Simulation summary

Q: What does r2SCAN meta-GGA give for the (10-10) surface of Zr6CN [P-31c] (ending in Zr4C over Zr4N2)?
A: The vacuum work function is 3.23 eV.